Simulation summary

Crystal  Space group  Theory  Plasma frequency [eV]  Root-mean-square Fermi velocity [×10⁵ m/s]  ρλ [×10⁻¹⁶ Ω m²]  Minimum plasma frequency [eV]  Largest principal plasma frequency [eV]  Resistivity–mean free path product along the best axis [×10⁻¹⁶ Ω m²]
Y5Si3C  P63/mcm  DFT (r2SCAN)  1.95  2.13  30.4  1.16  2.94  14.7